Computed values

Task: estimate the r2SCAN result for Ag3PdF6 (P21/c).
Answer: net spin moment 0.10 μB/atom

Q: What does r2SCAN give for YHf₃N₃ (#166)?
A: The net spin moment is 0.00 μB/atom.

Task: estimate the r2SCAN result for LaPtAl₄ (#63).
Answer: net spin moment 0.00 μB/atom

Task: estimate the r2SCAN result for LaFeBC (#129).
Answer: net spin moment 0.00 μB/atom

Task: estimate the r2SCAN result for GdScSi (#139) ((001) plane strained biaxially by +4.5%).
Answer: net spin moment 2.69 μB/atom

Task: estimate the r2SCAN result for Mn₅AgGe₄ (#8) (remark: the magnetic order is undecided).
Answer: net spin moment 0.00 μB/atom

Q: What does HSE06 give for Ni₂SiO₅ (#12) (remark: the magnetic order is undecided)?
A: The net spin moment is 0.25 μB/atom.

Task: estimate the r2SCAN result for CaY₅ (#123).
Answer: net spin moment 0.00 μB/atom

Q: What does BLYP give for La2MnZnAs2Se2 (P-4m2) (remark: not the ground state)?
A: The net spin moment is 0.00 μB/atom.

Q: What does r2SCAN give for Fr₂TlGdF₆ (#225)?
A: The net spin moment is 0.70 μB/atom.

Task: estimate the r2SCAN result for Sr₃Zr₂O₇ (#63).
Answer: net spin moment 0.00 μB/atom

Task: estimate the r2SCAN result for AgMgPt₂O₆ (#65).
Answer: net spin moment 0.00 μB/atom